DFT results

We ran r2SCAN on GdMnB4(110) surface in Pbam and found that its surface energy per unit area is 2.76 J m-2.